r²SCAN predicts that AlMoSi(110) in No. 43 has a surface energy of 2.18 J/m².